According to r2SCAN, V-phase Ti₄Ni₄Si₇ has an absorptive part of the interband relative permittivity at 0.5 eV of 62, an absorptive part of the interband relative permittivity at 0.75 eV of 45, an absorptive part of the interband relative permittivity at 1 eV of 32, an absorptive part of the interband relative permittivity at 1.25 eV of 27, an absorptive part of the interband relative permittivity at 1.5 eV of 24 and an absorptive part of the interband relative permittivity at 2 eV of 20.